At the r2SCAN+rVV10 level, Pb<sub>4</sub>Ti<sub>2</sub>Sb<sub>2</sub>O<sub>13</sub> [Imm2] shows a unit cell volume of 562.8 Å³, a number of atoms in the cell of 42 and a volume per atom of 13.40 Å³.